DFT results

Q: What does r2SCAN + spin-orbit coupling give for electrons in PbVO3Cl (space group Pnma)?
A: The thermopower S with 1e+18 carriers/cm³ at 900 K is -768 μV K⁻¹, the thermopower S with 1e+19 carriers/cm³ at 900 K is -569 μV K⁻¹, the thermopower S with 1e+20 carriers/cm³ at 900 K is -371 μV K⁻¹ and the thermopower S with 1e+21 carriers/cm³ at 900 K is -170 μV K⁻¹.

Q: What does HSE06 + spin-orbit coupling give for free holes in BaCuP₃Si₂ (space group P2₁/m, no. 11)?
A: The thermopower S with 1e+18 carriers/cm³ at 900 K is 615 μV K⁻¹, the thermopower S with 1e+19 carriers/cm³ at 900 K is 426 μV K⁻¹, the thermopower S with 1e+20 carriers/cm³ at 900 K is 235 μV K⁻¹ and the thermopower S with 1e+21 carriers/cm³ at 900 K is 76 μV K⁻¹.

Task: estimate the r2SCAN + spin-orbit coupling result for n-type carriers in Mg₂S₃Zn (space group Cc, no. 9).
Answer: thermopower S with 1e+18 carriers/cm³ at 900 K -472 μV K⁻¹, thermopower S with 1e+19 carriers/cm³ at 900 K -278 μV K⁻¹ and thermopower S with 1e+20 carriers/cm³ at 900 K -126 μV K⁻¹

Q: What does HSE06 + spin-orbit coupling give for n-type carriers in bismuth pyrotitanate (space group C2/m, no. 12)?
A: The thermopower S with 1e+18 carriers/cm³ at 900 K is -658 μV K⁻¹, the thermopower S with 1e+19 carriers/cm³ at 900 K is -461 μV K⁻¹, the thermopower S with 1e+20 carriers/cm³ at 900 K is -271 μV K⁻¹ and the thermopower S with 1e+21 carriers/cm³ at 900 K is -120 μV K⁻¹.

Q: What does HSE06 + spin-orbit coupling give for free holes in In₂P₂Sr (space group R3̄m, no. 166)?
A: The thermopower S with 1e+18 carriers/cm³ at 900 K is 482 μV K⁻¹, the thermopower S with 1e+19 carriers/cm³ at 900 K is 290 μV K⁻¹ and the thermopower S with 1e+20 carriers/cm³ at 900 K is 124 μV K⁻¹.

Q: What does r2SCAN + spin-orbit coupling give for n-type carriers in Ca₄Mg[B₄O₆(OH)₆](CO₃)₂ (space group C2/m, no. 12)?
A: The thermopower S with 1e+18 carriers/cm³ at 900 K is -682 μV K⁻¹, the thermopower S with 1e+19 carriers/cm³ at 900 K is -484 μV K⁻¹, the thermopower S with 1e+20 carriers/cm³ at 900 K is -286 μV K⁻¹ and the thermopower S with 1e+21 carriers/cm³ at 900 K is -85 μV K⁻¹.

Q: What does r2SCAN + spin-orbit coupling give for n-type carriers in Ba₂GaInO₅ (space group Imma, no. 74)?
A: The thermopower S with 1e+18 carriers/cm³ at 900 K is -477 μV K⁻¹, the thermopower S with 1e+19 carriers/cm³ at 900 K is -282 μV K⁻¹ and the thermopower S with 1e+20 carriers/cm³ at 900 K is -114 μV K⁻¹.

Q: What does r2SCAN + spin-orbit coupling give for free holes in cadmium thiogallate (CdGa₂S₄)?
A: The thermopower S with 1e+18 carriers/cm³ at 900 K is 816 μV K⁻¹, the thermopower S with 1e+19 carriers/cm³ at 900 K is 618 μV K⁻¹, the thermopower S with 1e+20 carriers/cm³ at 900 K is 420 μV K⁻¹ and the thermopower S with 1e+21 carriers/cm³ at 900 K is 225 μV K⁻¹.

Task: estimate the r2SCAN + spin-orbit coupling result for free holes in Rb₂Te₅ (space group C2/m, no. 12) (remark: The undoped crystal's own electrons and holes change the coefficient by 10 μV/K or more up to 10¹⁸ per cm³ at 600 K and up to 10¹⁹ at 900 K, and the second set's often at heavier doping and lower temperature too. Those values, of which some even have their sign reversed, hang on the gap, and on giving electrons and holes the same relaxation time. r2SCAN usually makes a gap too narrow. HSE06 gives these bands a gap of 0.76 eV).
Answer: thermopower S with 1e+18 carriers/cm³ at 900 K -171 μV K⁻¹, thermopower S with 1e+19 carriers/cm³ at 900 K 68 μV K⁻¹, thermopower S with 1e+20 carriers/cm³ at 900 K 226 μV K⁻¹ and thermopower S with 1e+21 carriers/cm³ at 900 K 115 μV K⁻¹

Q: What does r2SCAN + spin-orbit coupling give for free holes in MoSe₂Te₆W₃ (space group P3m1, no. 156) (remark: The undoped crystal's own electrons and holes change the coefficient by 10 μV/K or more up to 10¹⁹ per cm³ at 300 K, up to 10¹⁹ at 600 K and up to 10²⁰ at 900 K, and the second set's often at heavier doping and lower temperature too. Those values, of which some even have their sign reversed, hang on the gap, and on giving electrons and holes the same relaxation time. r2SCAN usually makes a gap too narrow. HSE06 gives these bands a gap of 0.30 eV)?
A: The thermopower S with 1e+18 carriers/cm³ at 900 K is -47 μV K⁻¹, the thermopower S with 1e+19 carriers/cm³ at 900 K is -22 μV K⁻¹, the thermopower S with 1e+20 carriers/cm³ at 900 K is 125 μV K⁻¹ and the thermopower S with 1e+21 carriers/cm³ at 900 K is 100 μV K⁻¹.

Task: estimate the HSE06 + spin-orbit coupling result for electrons in RbC4N5 (space group P21/c) (remark: The electrons are so heavy that they may hop rather than move in bands, which the calculation assumes).
Answer: thermopower S with 1e+18 carriers/cm³ at 900 K -755 μV K⁻¹, thermopower S with 1e+19 carriers/cm³ at 900 K -556 μV K⁻¹, thermopower S with 1e+20 carriers/cm³ at 900 K -357 μV K⁻¹ and thermopower S with 1e+21 carriers/cm³ at 900 K -154 μV K⁻¹

Q: What does HSE06 + spin-orbit coupling give for n-type carriers in mazorite (barium phosphate)?
A: The thermopower S with 1e+18 carriers/cm³ at 900 K is -746 μV K⁻¹, the thermopower S with 1e+19 carriers/cm³ at 900 K is -547 μV K⁻¹, the thermopower S with 1e+20 carriers/cm³ at 900 K is -350 μV K⁻¹ and the thermopower S with 1e+21 carriers/cm³ at 900 K is -162 μV K⁻¹.

Task: estimate the r2SCAN + spin-orbit coupling result for n-type carriers in tungsten trioxide (space group Pnma, no. 62) (remark: The undoped crystal's own electrons and holes change the coefficient by 10 μV/K or more up to 10¹⁸ per cm³ at 900 K, and the second set's often at heavier doping and lower temperature too. Those values hang on the gap, and on giving electrons and holes the same relaxation time. r2SCAN usually makes a gap too narrow. HSE06 gives these bands a gap of 1.95 eV).
Answer: thermopower S with 1e+18 carriers/cm³ at 900 K -673 μV K⁻¹, thermopower S with 1e+19 carriers/cm³ at 900 K -498 μV K⁻¹, thermopower S with 1e+20 carriers/cm³ at 900 K -305 μV K⁻¹ and thermopower S with 1e+21 carriers/cm³ at 900 K -119 μV K⁻¹

Task: estimate the HSE06 + spin-orbit coupling result for n-type carriers in mercury sulfide (space group P6₃/m, no. 176).
Answer: thermopower S with 1e+18 carriers/cm³ at 900 K -347 μV K⁻¹, thermopower S with 1e+19 carriers/cm³ at 900 K -198 μV K⁻¹ and thermopower S with 1e+20 carriers/cm³ at 900 K -71 μV K⁻¹

Q: What does r2SCAN + spin-orbit coupling give for free holes in Al₂GeO₅ (space group Pnnm, no. 58)?
A: The thermopower S with 1e+18 carriers/cm³ at 900 K is 787 μV K⁻¹, the thermopower S with 1e+19 carriers/cm³ at 900 K is 589 μV K⁻¹, the thermopower S with 1e+20 carriers/cm³ at 900 K is 390 μV K⁻¹ and the thermopower S with 1e+21 carriers/cm³ at 900 K is 194 μV K⁻¹.

Task: estimate the HSE06 + spin-orbit coupling result for n-type carriers in α-BaO₈P₂Zr.
Answer: thermopower S with 1e+18 carriers/cm³ at 900 K -768 μV K⁻¹, thermopower S with 1e+19 carriers/cm³ at 900 K -570 μV K⁻¹, thermopower S with 1e+20 carriers/cm³ at 900 K -371 μV K⁻¹ and thermopower S with 1e+21 carriers/cm³ at 900 K -169 μV K⁻¹